Simulation summary

| crystal | space group | functional | effective mass of electrons [m_e] |
|---|---|---|---|
| Bi<sub>5</sub>Ga<sub>3</sub>Cl<sub>12</sub> | R-3c, no. 167 | r²SCAN+rVV10 | 4.90 |